According to DFT (r2SCAN), GdNiGe2 (space group Cmcm) has a maximum ρλ over the transport axes of 26.3 ×10⁻¹⁶ Ω m².
At the DFT (r2SCAN) level, MnAgZn2 (space group No. 123) shows a maximum ρλ over the transport axes of 12.4 ×10⁻¹⁶ Ω m².
At the DFT (r2SCAN) level, Ho2Ni3B6 (space group Cmmm) shows a maximum ρλ over the transport axes of 24.5 ×10⁻¹⁶ Ω m² and a current spin polarization of 8 %.
At the DFT (r2SCAN) level, Sr5Zn2Sn (space group No. 140) shows a maximum ρλ over the transport axes of 98.6 ×10⁻¹⁶ Ω m² and a current spin polarization of 0.0 %.
At the DFT (r2SCAN) level, NpPt3 (space group No. 194) shows a maximum ρλ over the transport axes of 69.9 ×10⁻¹⁶ Ω m² and a current spin polarization of -11 %.
According to DFT (r2SCAN), SrTa2Nb2O6 (space group No. 123) has a maximum ρλ over the transport axes of 26.3 ×10⁻¹⁶ Ω m².
According to DFT (r2SCAN), BaPd5Ag7 (space group No. 44) has a maximum ρλ over the transport axes of 27.3 ×10⁻¹⁶ Ω m².
At the DFT (r2SCAN) level, TaCo (space group No. 194) shows a maximum ρλ over the transport axes of 19.6 ×10⁻¹⁶ Ω m² and a current spin polarization of -10 %.
According to DFT (r2SCAN), YSc5Au6 (space group Immm) has a maximum ρλ over the transport axes of 12.6 ×10⁻¹⁶ Ω m².
At the DFT (r2SCAN) level, LiEu4Ti3O12 (space group P-1) shows a maximum ρλ over the transport axes of 137 ×10⁻¹⁶ Ω m² and a current spin polarization of 100 %.
At the DFT (r2SCAN) level, La2Au3ZnIn4 (space group P-4m2) shows a maximum ρλ over the transport axes of 21.7 ×10⁻¹⁶ Ω m².
At the DFT (r2SCAN) level, Mg5Pd3 (space group I4/mcm) shows a maximum ρλ over the transport axes of 13.4 ×10⁻¹⁶ Ω m².
At the r2SCAN+rVV10 level, PtAuBi6 (space group No. 148) shows a maximum ρλ over the transport axes of 17.1 ×10⁻¹⁶ Ω m².
At the DFT (r2SCAN) level, Sr2Pt2GaSn3 (space group Cm) shows a maximum ρλ over the transport axes of 24.0 ×10⁻¹⁶ Ω m².
According to DFT (r2SCAN), Zr2CoSn2 (space group No. 12) has a maximum ρλ over the transport axes of 59.0 ×10⁻¹⁶ Ω m².
According to DFT (r2SCAN), Mg2Pd5GeSi2 (space group No. 127) has a maximum ρλ over the transport axes of 18.7 ×10⁻¹⁶ Ω m².
According to DFT (r2SCAN), Y3Pt4Ge6 (space group No. 11) has a maximum ρλ over the transport axes of 41.5 ×10⁻¹⁶ Ω m².
At the DFT (r2SCAN) level, PdCu3Zn4 (space group No. 123) shows a maximum ρλ over the transport axes of 8.35 ×10⁻¹⁶ Ω m².
At the DFT (r2SCAN) level, kravtsovite (PdAg2S) shows a maximum ρλ over the transport axes of 169 ×10⁻¹⁶ Ω m².
At the r2SCAN+rVV10 level, SrCaNi (space group No. 11) shows a maximum ρλ over the transport axes of 29.8 ×10⁻¹⁶ Ω m².
According to DFT (r2SCAN), YZn2 (space group No. 74) has a maximum ρλ over the transport axes of 18.2 ×10⁻¹⁶ Ω m².
At the DFT (r2SCAN) level, TiZn2Si (space group No. 123) shows a maximum ρλ over the transport axes of 18.8 ×10⁻¹⁶ Ω m².
At the DFT (r2SCAN) level, Ca4InGe4 (space group No. 15) shows a maximum ρλ over the transport axes of 76.2 ×10⁻¹⁶ Ω m².
At the DFT (r2SCAN) level, NiPt2 (space group No. 71) shows a maximum ρλ over the transport axes of 7.67 ×10⁻¹⁶ Ω m² and a current spin polarization of 17 %.
According to DFT (r2SCAN), LaZn2AlSi (space group No. 44) has a maximum ρλ over the transport axes of 44.6 ×10⁻¹⁶ Ω m².
At the DFT (r2SCAN) level, Mg2Ru2Si (space group P4/mbm) shows a maximum ρλ over the transport axes of 20.3 ×10⁻¹⁶ Ω m².
At the r2SCAN+rVV10 level, KNiAs (space group No. 12) shows a maximum ρλ over the transport axes of 55.0 ×10⁻¹⁶ Ω m².
At the DFT (r2SCAN) level, SrCo2Sb2 (space group No. 139) shows a maximum ρλ over the transport axes of 19.2 ×10⁻¹⁶ Ω m² and a current spin polarization of 53 %.
According to DFT (r2SCAN), Sr2IrPdN (space group No. 123) has a maximum ρλ over the transport axes of 117 ×10⁻¹⁶ Ω m².
At the DFT (r2SCAN) level, CuGa8 (space group No. 139) shows a maximum ρλ over the transport axes of 8.24 ×10⁻¹⁶ Ω m².
At the DFT (r2SCAN) level, VRh4Zn2Ge (space group No. 123) shows a maximum ρλ over the transport axes of 36.3 ×10⁻¹⁶ Ω m².
At the DFT (r2SCAN) level, Co2CuAl3 (space group P4/mmm) shows a maximum ρλ over the transport axes of 18.4 ×10⁻¹⁶ Ω m².